Calculated properties

* AsP (Cmc2₁): r²SCAN high-frequency dielectric constant ε∞ (r2SCAN) 15.15
* pyrargyrite Ag₃SbS₃: r2SCAN+rVV10 calculated Eg (direct) 1.55 eV, calculated band-gap energy (incl. SOC) 0.91 eV [observed: band gap 1.77 eV (single crystal, thermal gap from intrinsic conductivity, conductivity vs temperature)]
* ZrO₂(100) (P4₂/nmc)/Na₃AgO₂(001) (Ibam) interface: r2SCAN+rVV10 with HSE06 band edges valence band offset (ZrO₂ relative to Na₃AgO₂) -1.97 eV, conduction band offset (ZrO₂ relative to Na₃AgO₂) 1.42 eV
* Ba₂IrNbO₆ (Fm-3m): HSE calculated electronic band gap 2.96 eV